At the r²SCAN level, HfPd4Zn3 [No. 51] shows a R(450 nm) of 46 %, a R(550 nm) of 44 %, a R(633 nm) of 56 % and a R(650 nm) of 57 %.
At the r²SCAN level, Sr2Pt4AuSb3 [No. 115] shows a R(450 nm) of 48 %, a R(550 nm) of 53 %, a R(633 nm) of 49 % and a R(650 nm) of 48 %.